Computed values

Task: estimate the non-SCC DFTB+LJ (tight binding) result for a sheet of boron nitride (P6̄m2) (4 monolayers) (remark: doubtful: it includes the strain energy of another functional's geometry).
Answer: cleavage energy 0.63 J/m²

Q: What does SevenNet-l3i5+D3(BJ) (machine-learned potential) give for a sheet of WMo3S8 (Pm) (1 layer)?
A: The cleavage energy is 0.53 J/m².